Within r2SCAN meta-GGA, Fe2Lu2O3Se2 (space group I4/mmm, No. 139) (remark: doubtful) is found to have a formation energy from the elements of -2.16 eV per atom.
Within DFT (PBEsol), Ga2ReMnSi2 (space group Imma, No. 74) (remark: doubtful: the gap is so narrow that the bands may be inverted) is found to have an effective mass of electrons of 0.76 mₑ.